Computed values

When Mg3ZnTe4 (space group Cm) is calculated with HSE06, the volume of the unit cell is 521.1 Å³ and the number of formula units Z is 2.